First-principles data

Task: estimate the HSE06 result for RhV (Cmmm) (+4.5% biaxial strain in the (100) plane).
Answer: density of states within about 0.2 eV of the Fermi energy 0.352 states/eV per atom, mean Fermi velocity ⟨v_F⟩ 2.933 10⁵ m/s, strain energy 73.54 meV/atom and average in-plane stress (tensile positive) 17.96 GPa

Task: estimate the HSE06 result for Nb₂Ta₂CN (112̄0) (P3m1) (4.7 Å film) (remark: doubtful).
Answer: density of states within about 0.2 eV of the Fermi energy 0.523 states/eV per atom

Q: What does r²SCAN give for NaCO₃ (R3̄c) (remark: doubtful: the average over energy may be far from the value at the Fermi level itself, and can even change the other way)?
A: The density of states within about 0.2 eV of the Fermi energy is 0.833 states/eV per atom.

Task: estimate the PBEsol result for Au₄MnHf (P4/mmm).
Answer: density of states within about 0.2 eV of the Fermi energy 0.428 states/eV per atom, spin polarisation near the Fermi level 17.20 %, Voigt–Reuss–Hill shear modulus 46.61 GPa, E_VRH 127.5 GPa, elastic constant C11 179.9 GPa and elastic constant C12 156.5 GPa

Task: estimate the LDA result for Al₅Ag₂Ni (112̄0) (R3m) (7.1 Å film) (remark: doubtful: the cells may differ in a second way, such as a distortion that only some of them made, so their differences needn't come from the stated change).
Answer: density of states within about 0.2 eV of the Fermi energy 0.553 states/eV per atom

Q: What does PBEsol give for Au₂GdSi₂ (I4/mmm)?
A: The density of states within about 0.2 eV of the Fermi energy is 0.325 states/eV per atom, the spin polarisation near the Fermi level is -23.91 % and the maximum local spin moment is 6.747 μB.

Q: What does PBEsol give for B2 ZnRh (110) (14.7 Å film) (remark: doubtful: the k-mesh, or the interpolation on it, may be too coarse)?
A: The density of states within about 0.2 eV of the Fermi energy is 0.856 states/eV per atom.

Task: estimate the HSE06 result for InAg₂Au (100) (I4/mmm) (8.2 Å film) (remark: doubtful).
Answer: density of states within about 0.2 eV of the Fermi energy 0.336 states/eV per atom